Calculated properties

HSE06 run on RhMgAgBr6 in Fdd2, #43 finished: calculated band gap = 2.4 eV